{"compound": "C6H10O2S", "space_group": "#62", "method": "r²SCAN+rVV10", "occupation n_2p per C atom": 3.1, "C 2p-band center vs. VBM (occupied states) [eV]": -3.67, "occupation n_1s per H atom": 0.7, "H 1s-band center vs. VBM (occupied states) [eV]": -4.30, "occupation n_2p per O atom": 4.8, "O 2p-band center vs. VBM (occupied states) [eV]": -2.65}
{"compound": "V2Ru5Rh", "space_group": "#139", "method": "DFT (r2SCAN)", "volume-normalized absorption cross section of a small nanosphere in water (400–700 nm) [μm²/μm³]": 6.3, "volume-normalized absorption cross section of a small nanosphere in water (700–1350 nm) [μm²/μm³]": 2.4}